Computed values

DFT (PBEsol) run on tetragonal Al4Fe5Mn (space group No. 123) (remark: doubtful) finished: formation energy = -0.3 eV/atom
DFT (PBEsol) run on orthorhombic VGa2LiN4 (space group No. 31) finished: formation energy = -0.7 eV/atom
r²SCAN+U run on trigonal HfFe2Ba3O9 (space group No. 164) finished: formation energy = -2.7 eV/atom
r²SCAN+U run on tetragonal NaPuMoO8Se (space group No. 82) finished: formation energy = -2.1 eV/atom
DFT (r2SCAN) run on rhombohedral Ga2ScAcO6 (space group No. 148) finished: formation energy = -2.9 eV/atom
WC run on monoclinic HgZn2Ge3As6 (space group No. 5) finished: formation energy = 0.0 eV/atom
rev-vdW-DF2 run on tetragonal ordered Pt3Si0.5Ge0.5 (space group No. 121) (remark: doubtful: it includes the strain energy of another functional's geometry) finished: formation energy = -0.3 eV/atom
DFT (r2SCAN) run on tetragonal Pt15PdFe4 (space group No. 123) finished: formation energy = -0.3 eV/atom
DFT (r2SCAN) run on pyrite-type palladium pernitride (space group No. 205) finished: formation energy = 0.4 eV/atom
DFT (r2SCAN) run on cubic VHO (space group No. 216) finished: formation energy = -1.5 eV/atom
PET-OMAD-S (machine-learned potential) run on monoclinic Al5Rh2Nb (space group No. 8) finished: formation energy = -0.5 eV/atom
DFT (r2SCAN) run on hexagonal SnInZn6 (space group No. 187) finished: formation energy = 0.2 eV/atom
PET-OMat-S (machine-learned potential) run on orthorhombic Zn2CuPd (space group No. 59) finished: formation energy = -0.3 eV/atom
r²SCAN+rVV10 run on tetragonal ordered BiTe0.5Se2.5 (space group No. 139) finished: formation energy = 0.0 eV/atom
DFT (LDA) run on tetragonal CaMgO2 (calcium magnesium oxide) (space group No. 129) finished: formation energy = -3.0 eV/atom
DFT (r2SCAN) run on In2SnS4 (space group Pnma) finished: formation energy = -0.7 eV/atom